PtRhCrV (I-4m2) by r²SCAN => elastic modulus c11 274 GPa, elastic modulus c12 160 GPa, elastic modulus c13 145 GPa, elastic modulus c33 355 GPa, elastic modulus c44 147 GPa, elastic modulus c66 169 GPa
lithium trititanate (P21/m) by r²SCAN => elastic modulus c46 -8.6 GPa
YScNi2Sb2 (Pm) by r²SCAN => elastic modulus c44 60.2 GPa, elastic modulus c55 58.5 GPa, elastic modulus c66 78.8 GPa, elastic modulus c15 -1.4 GPa, elastic modulus c25 0.5 GPa, elastic modulus c35 -0.4 GPa
MoTiN2 (Pmmn) by r²SCAN => elastic modulus c11 643 GPa, elastic modulus c12 169 GPa, elastic modulus c13 185 GPa, elastic modulus c22 691 GPa, elastic modulus c23 155 GPa, elastic modulus c33 626 GPa
Sn3PdRh2La3 (P-62m) by r²SCAN => elastic modulus c11 138 GPa, elastic modulus c12 68.7 GPa, elastic modulus c13 74.7 GPa, elastic modulus c33 154 GPa, elastic modulus c44 46.6 GPa
Pd5SbSe2 (I4/mmm) by r2SCAN+rVV10 => elastic modulus c11 96.7 GPa, elastic modulus c12 14.7 GPa, elastic modulus c13 41.9 GPa, elastic modulus c33 51.6 GPa, elastic modulus c44 24.6 GPa
Pt2Ni3 (P-1) by r²SCAN => elastic modulus c11 360 GPa, elastic modulus c12 158 GPa, elastic modulus c13 157 GPa, elastic modulus c22 336 GPa, elastic modulus c23 171 GPa, elastic modulus c33 315 GPa
Cu2Ga2Te3S (C2) by r2SCAN+rVV10 and r2SCAN => elastic modulus c44 39.7 GPa, elastic modulus c55 27.4 GPa, elastic modulus c66 42.7 GPa, elastic modulus c15 -10.9 GPa, elastic modulus c25 0.8 GPa, elastic modulus c35 10.1 GPa
HgAg2SiSe2S2 (C2) by r²SCAN => elastic modulus c44 15.5 GPa, elastic modulus c55 13.5 GPa, elastic modulus c66 19.2 GPa, elastic modulus c15 -4.4 GPa, elastic modulus c25 -0.8 GPa, elastic modulus c35 4.1 GPa
C10H16N2S2 (C2/c) by r2SCAN+rVV10 => elastic modulus c11 32.5 GPa, elastic modulus c12 10.8 GPa, elastic modulus c13 10.4 GPa, elastic modulus c22 17.7 GPa, elastic modulus c23 12.0 GPa, elastic modulus c33 17.0 GPa
LaFe4P12 (Im-3) by r²SCAN => elastic modulus c11 346 GPa, elastic modulus c12 72.7 GPa, elastic modulus c44 126 GPa
AlCr3V (Cm) by r²SCAN => elastic modulus c11 249 GPa, elastic modulus c12 47.5 GPa, elastic modulus c13 54.3 GPa, elastic modulus c22 244 GPa, elastic modulus c23 52.2 GPa, elastic modulus c33 229 GPa